DFT results

Al₂Ca₃Si₂ (C2/m, No. 12)
functional: r2SCAN+D3(BJ)-ATM
electronic DOS in a window of about ±0.4 eV centered on the Fermi energy: 0.279 states/eV per atom

Pt8Ni2ZnHg (I4/mmm)
functional: GGA-PBEsol
electronic DOS in a window of about ±0.4 eV centered on the Fermi energy: 1.005 states/eV per atom
spin polarisation near the Fermi level: -19.65 %
maximum local spin moment: 0.789 μ_B

ordered WVS₂.₅Se₁.₅ (P3m1, No. 156), P-on-S substitution (site 1 of 5), 20% P
functional: MS-PBEl
electronic DOS in a window of about ±0.4 eV centered on the Fermi energy: 0.257 states/eV per atom
spin polarisation near the Fermi level: 6.57 %
total magnetization of the cell: 1.192 μ_B
maximum local spin moment: 1.019 μ_B

B₆TaTi₂ (P6/mmm, No. 191), Ga-on-B substitution, 1 in 18
functional: r²SCAN
electronic DOS in a window of about ±0.4 eV centered on the Fermi energy: 0.226 states/eV per atom

As₂Hf₆V (P31m, No. 157), Zr-on-Hf substitution (12-fold site), 1 in 18
functional: GGA-PBEsol
electronic DOS in a window of about ±0.4 eV centered on the Fermi energy: 0.745 states/eV per atom

Pt4SiGe (Pmn21)
functional: LDA
electronic DOS in a window of about ±0.4 eV centered on the Fermi energy: 0.203 states/eV per atom

Ni₈PbSn₃Yb₄ (P4/mmm, No. 123)
functional: TPSS
remark: doubtful
electronic DOS in a window of about ±0.4 eV centered on the Fermi energy: 0.629 states/eV per atom

LaIrCu (C2/m)
functional: r²SCAN
electronic DOS in a window of about ±0.4 eV centered on the Fermi energy: 0.511 states/eV per atom

B₂CrV (Amm2, No. 38)
functional: GGA-PBEsol
electronic DOS in a window of about ±0.4 eV centered on the Fermi energy: 0.532 states/eV per atom

CuGe₂Hf (P4/nmm, No. 129), Y-on-Hf substitution, 1 in 8
functional: GGA-PBEsol
electronic DOS in a window of about ±0.4 eV centered on the Fermi energy: 0.386 states/eV per atom

SrCa6Mg2 (P4/mmm)
functional: GGA-PBEsol
electronic DOS in a window of about ±0.4 eV centered on the Fermi energy: 1.122 states/eV per atom

IrNi3CuAl5 (P4mm)
functional: r2SCAN+rVV10
electronic DOS in a window of about ±0.4 eV centered on the Fermi energy: 0.317 states/eV per atom

Sc2Pd2Zn (C2/m)
functional: r2SCAN+SOC
electronic DOS in a window of about ±0.4 eV centered on the Fermi energy: 0.649 states/eV per atom

ordered SnS₁.₂₅Te₀.₇₅ (P3m1, No. 156), +2% uniaxial strain along [1-100], other dimensions held
functional: rev-vdW-DF2
electronic DOS in a window of about ±0.4 eV centered on the Fermi energy: 0.348 states/eV per atom
elastic strain energy: 2.195 meV per atom
uniaxial tensile stress (negative in compression): 1.471 GPa

C₄N₅Te₃ (P1̄, No. 2)
functional: optB86b-vdW
electronic DOS in a window of about ±0.4 eV centered on the Fermi energy: 0.198 states/eV per atom

TaNb4Ge3 (C2/c), neutral Nb-on-Ta antisite, 32-atom cell
functional: HSE
electronic DOS in a window of about ±0.4 eV centered on the Fermi energy: 0.414 states/eV per atom

Ge₇Si₂Sn₃ (P3m1, No. 156), neutral Ge monovacancy (site 2 of 7), 36-atom cell
functional: vdW-DF-cx
electronic DOS in a window of about ±0.4 eV centered on the Fermi energy: 0.223 states/eV per atom

Ag₆Ba₂Sr (P3̄1m, No. 162), neutral Ag monovacancy, 27-atom cell
functional: HSE
electronic DOS in a window of about ±0.4 eV centered on the Fermi energy: 0.372 states/eV per atom

P₂PdSi (Ima2, No. 46), on the lattice of NiSiP2
functional: SG4
electronic DOS in a window of about ±0.4 eV centered on the Fermi energy: 0.312 states/eV per atom

CuPd₃Sr₂Zn₄ (P4̄m2, No. 115)
functional: AM05
electronic DOS in a window of about ±0.4 eV centered on the Fermi energy: 0.373 states/eV per atom

W2Mo2GeSi7 (Cm), neutral W vacancy (next to 2 Ge and 8 Si), 36-atom cell
functional: GGA-PBEsol
electronic DOS in a window of about ±0.4 eV centered on the Fermi energy: 0.135 states/eV per atom

Ir₃Mg₂Zn₆ (C2/m, No. 12), neutral Ir monovacancy (next to 2 Mg and 10 Zn), 33-atom cell
functional: GGA-PBEsol
electronic DOS in a window of about ±0.4 eV centered on the Fermi energy: 0.392 states/eV per atom

AgCu₂ (Fd3̄m, No. 227), Au-on-Ag substitution, 1 in 8
functional: GGA-PBEsol
electronic DOS in a window of about ±0.4 eV centered on the Fermi energy: 0.318 states/eV per atom

Pd₃Te₈ (R3̄, No. 148), neutral antisite Te on the Pd sublattice, 33-atom cell
functional: HSE
electronic DOS in a window of about ±0.4 eV centered on the Fermi energy: 0.443 states/eV per atom

AsNb₁₀Sn₃Ta₂ (Pmmm, No. 47)
functional: GGA-PBEsol
electronic DOS in a window of about ±0.4 eV centered on the Fermi energy: 0.993 states/eV per atom

InSnSr₂ (Fm3̄m, No. 225), neutral Sr monovacancy, 32-atom cell
functional: GGA-PBEsol
electronic DOS in a window of about ±0.4 eV centered on the Fermi energy: 0.580 states/eV per atom

NiScZnZr (P4mm, No. 99)
functional: LDA+SOC
electronic DOS in a window of about ±0.4 eV centered on the Fermi energy: 0.904 states/eV per atom

AsPtSr (I4₁md, No. 109), Ca-on-Sr substitution, 1 in 10
functional: r²SCAN
electronic DOS in a window of about ±0.4 eV centered on the Fermi energy: 0.388 states/eV per atom

NTi₂ (P3̄m1, No. 164)
functional: r²SCAN
electronic DOS in a window of about ±0.4 eV centered on the Fermi energy: 0.753 states/eV per atom

CoNi3Au2Sn8 (Pm), on the lattice of CoPd3Au2Sn8
functional: HSE
electronic DOS in a window of about ±0.4 eV centered on the Fermi energy: 0.325 states/eV per atom

NiAgIn2 (P-3m1)
functional: HSE
electronic DOS in a window of about ±0.4 eV centered on the Fermi energy: 0.384 states/eV per atom
maximum phonon frequency at Γ (simulation cell): 219.2 cm⁻¹

Sc2RhGa8 (P4/mmm), neutral Ga vacancy (site 1 of 3), 33-atom cell
functional: MS-B86bl
electronic DOS in a window of about ±0.4 eV centered on the Fermi energy: 0.321 states/eV per atom